Computed values

crystal, symmetry, theory, remark, result
LaY3Te6, #11, r2SCAN+rVV10, -, m*h (6° off [10−1]) 0.22 m_e; mh* along b 0.93 m_e; m*h (8° off [101]) 1.0 m_e
K2NaEuCl6, R-3m, r2SCAN+rVV10, -, hole effective mass in the ab plane 3.7 m_e; c-axis hole effective mass 6.5 m_e
Ba3Ga5, #194, DFT-r2SCAN, -, real dielectric function ε1(633 nm) 5.4; Im(ε) at 633 nm 23
C4Nb5Mo3, #8, DFT-r2SCAN, -, cell volume per atom 13.5 A^3/atom
Ni6TeO6F6, #148, DFT-r2SCAN, -, highest magnetic moment on any atom 1.66 μ_B; spontaneous magnetization 0.00 T; energy change from FM to the most stable non-FM ordering -22.6 meV per magnetic atom
FePO4 (iron phosphate), #2, r2SCAN+U, -, average spin moment per Fe atom including induced moments 5 μ_B
Ag2CuPS4, I-4, DFT-r2SCAN, -, hole effective mass in the ab plane 1.0 m_e; c-axis hole effective mass 1.6 m_e
ScAgGa, #194, DFT-r2SCAN, -, electric field gradient Vzz at Ga 10.9 ×10²¹ V/m²; EFG asymmetry parameter η at the Ga site 0.00; size of the Ga NMR quadrupolar coupling CQ 45.3 MHz; highest NQR transition frequency for Ga 22.6 MHz
Ti2Rh6B, Fm-3m, DFT-r2SCAN, -, 3d-projected electron count per Ti site in the occupied bands 2.7; normalized first moment of the occupied Ti 3d projected density of states about EF -2.51 eV; 4d-projected electron count per Rh site in the occupied bands 8.2; normalized first moment of the occupied Rh 4d projected density of states about EF -3.14 eV; 2p-projected electron count per B site in the occupied bands 2.4; normalized first moment of the occupied B 2p projected density of states about EF -5.26 eV
In4SnSe7, #7, r2SCAN+rVV10, -, effective mass of electrons 0.31 m_e
NdSm3S6, #11, r2SCAN+rVV10 shifted to the HSE06 gap, 4f levels left out, calculated absorption onset energy minus bandgap 0.60 eV; photon energy hν at the 10 per micron onset of direct absorption 3.60 eV; absorption coefficient at 589 nm from direct transitions 0.049 per μm; maximum theoretical PV efficiency for a 0.5-micrometer-thick absorber (direct absorption only) 10.8 %
Mn2As (dimanganese arsenide), #129, DFT-r2SCAN, -, ΔHf -0.36 eV per atom